Simulation summary

We ran PBEsol+DMFT at 600 K with a fixed double counting on NbVGaC [P-3m1, trigonal] and found that its magnetic ions' share of the states at the poorer edge of the gap by DMFT, taken as 0 if there is no gap or a wide band sets it is 0.00 % and its electronic heat capacity coefficient by DMFT is 6.44 mJ/(mol K²).
When Sc6MgNi2 [Immm, orthorhombic] is calculated with PBEsol+DMFT at 600 K with a fixed double counting, the magnetic ions' share of the states at the poorer edge of the gap by DMFT, taken as 0 if there is no gap or a wide band sets it is 0.00 % and the electronic heat capacity coefficient by DMFT is 28.71 mJ/(mol K²).